Computed values

We ran HSE on Li6Hf2Zr5TiNi8In6Pb2 [Cm] and found that its unit-cell volume is 973.8 Å³, its number of formula units Z is 2 and its volume per atom is 16.23 Å³.